DFT results

sillenite-type Bi₁₂GeO₂₀, Geᵢ, under the most favorable growth conditions for the defect / r2SCAN with HSE06 band edges / formation energy with Fermi level at valence band top (charge +4): -4.61 eV / formation energy with Fermi level at valence band top (charge +3): -2.88 eV / formation energy with Fermi level at valence band top (charge +2): -1.88 eV / formation energy with Fermi level at valence band top (charge +1): 1.62 eV / formation energy with Fermi level at valence band top (charge 0): 4.55 eV / formation energy with Fermi level at valence band top (charge -1): 8.20 eV
Cr2Se3S [P3m1] / r2SCAN+rVV10 / mean electron mass: 2.10 electron masses
cubic cesium strontium chloride [Pm3̄m, #221], conduction electrons / r2SCAN + spin-orbit coupling / Seebeck coefficient at 300 K (doping 1e+18 per cm³): -382 μV/K / Seebeck coefficient at 300 K (doping 1e+19 per cm³): -194 μV/K / Seebeck coefficient at 300 K (doping 1e+20 per cm³): -59 μV/K
Ti2TaIn [P4/mmm] / DFT-r2SCAN / sizes of spin moments (with spin-orbit coupling, Ti): 0.67 μB
TiNbC [Cm, #8] / SevenNet-0 (machine-learned potential) (remark: doubtful: the cell is unstable against strain in DFT) / bulk modulus: 170 GPa
Li₄CoH₆ [P4/mnc, #128] / DFT-r2SCAN / nearest neighbours (Co–H): 1.59 Å / nearest neighbours (Li–H): 2.03 Å
YCo₂NiB [P4/mmm, #123] / DFT-r2SCAN / states at the Fermi level per eV per atom of its element (Y 4d): 0.067 / states at the Fermi level per eV per atom of its element (Co 3d): 0.21 / states at the Fermi level per eV per atom of its element (Ni 3d): 0.11 / states at the Fermi level per eV per atom of its element (B 2p): 0.058
Ti5Ta2Nb4 [C2/m] / DFT-r2SCAN / bulk modulus: 132 GPa
Hf5ZrZn6 [Immm] / DFT-r2SCAN / interband ε2 (3 eV): 14 / interband ε2 (5 eV): 7.4
PdCrTaO₆ [P4₂nm, #102] / r2SCAN+U / bulk over shear modulus: 2.31 / longitudinal sound speed: 7.04 km/s / transverse sound speed: 3.69 km/s / mean sound speed: 4.13 km/s / Debye temperature: 556 K / minimum lattice thermal conductivity: 1.6 W/(m K)
Th3Ni3Sn4 [I-43d] / DFT-r2SCAN / permittivity at 633 nm (ε1): 10 / permittivity at 633 nm (ε2): 19
TeSe₂ [C2, #5], neutral Liᵢ, 24-atom supercell, Te-rich conditions / vdW-DF-C09 (remark: doubtful: it includes the strain energy of another functional's geometry) / defect formation energy: -0.86 eV
Mg₄SSe₂Te [P4̄m2, #115] / DFT (LDA) (remark: doubtful: it includes the strain energy of another functional's geometry) / energy of formation: -1.18 eV per atom
Ti₂I₃Cl [Pmn2₁, #31] / DFT-HSE06 / sizes of the largest moments within atomic spheres (Ti): 1.58 μB
V₂CoNi₉ [P4/mmm, #123] / DFT-r2SCAN / electrons per atom (filled shells, V 3d): 3.9 / band centre from the Fermi level (filled shells, V 3d): -2.99 eV / electrons per atom (filled shells, Co 3d): 7.7 / band centre from the Fermi level (filled shells, Co 3d): -2.84 eV / electrons per atom (filled shells, Ni 3d): 8.8 / band centre from the Fermi level (filled shells, Ni 3d): -2.39 eV
AgGa₂S₄ [P4̄2m, #111] / DFT-r2SCAN / unscreened plasma energy of free electrons: 2.48 eV / least unscreened plasma energy over polarisations: 1.08 eV / lowest plasmon: 1.47 eV / width of clear window above plasmon: 0.00 eV / sunlight absorbed by an opaque piece: 76 % / daylight through a 10 nm film: 87 %
Nb₃Al₂C [P4₁32, #213], Zn_{Al}, x_Zn = 12.5% / DFT-r2SCAN / lattice constant a: 7.089 Å / mean distance from the doped site to its 12 nearest neighbours: 2.873 Å / change in volume per atom: -0.254 %
SrCo₃(P₂O₇)₂ [P2₁/c, #14] / r2SCAN+U / isochoric specific heat at 298 K: 0.593 J/(g K)
Mg₂TaNi₃Sb₃ [Cc, #9] / r2SCAN shifted to the HSE06 gap / refractive index at 589 nm (at 22° from a): 3.95 / refractive index at 589 nm (along b): 4.38 / refractive index at 589 nm (at 41° from c): 4.35
Hg₃Pb₂Se₅ [R3m, #160] / DFT-r2SCAN (remark: doubtful: the gap is so narrow that the bands may be inverted) / mean electron mass: 0.06 electron masses
RbKSiS₃ [C2/m, #12] / r2SCAN+rVV10 shifted to the HSE06 gap / refractive index at long wavelengths: 1.90 / electronic permittivity: 3.63 / refractive index at 589 nm: 1.96 / birefringence at long wavelengths: 0.088 / birefringence at 589 nm: 0.102 / Abbe number: 25
MgHgSeS [R3m] / DFT-HSE06 / computed least direct gap: 1.24 eV / computed band gap with spin-orbit coupling: 1.12 eV
NaAlTe₂ [I4̄2d, #122] / DFT-PBEsol / density: 3.838 g/cm³ / mean distance to the nearest neighbour: 2.738 Å / lattice constant a: 7.188 Å / lattice constant c: 10.22 Å / mean distance from the Na site to its 4 nearest neighbours: 3.107 Å
FeCoHf amorphous alloy (atomic ratio Fe:Co:Hf = 52:30:18) / DFT-r2SCAN (remark: a learned potential made the glass; this method failed its lab check) / vibrational thermal conductivity at 300 K: 0.60 W/(m K)